formula  symmetry  method  energy above hull (E$_{hull}$) [meV per atom]  cohesive energy per atom [eV atom⁻¹]  total DOS at the Fermi energy [per eV per atom]  γ$_{bare}$ [mJ/(mol K²)]  mass density [g/cm^3]
Zr5S8  R-3m  r²SCAN  0.0  5.86  0.36  10.9  4.30